Calculated properties

1. C₈H₅NO₆ (No. 15): r2SCAN+rVV10 minimum hydrogen–oxygen bond distance d_min 1.01 Å, minimum carbon–hydrogen bond distance d_min 1.08 Å, minimum oxygen–nitrogen bond distance d_min 1.22 Å, minimum carbon–oxygen bond distance d_min 1.23 Å, NN C–C separation 1.39 Å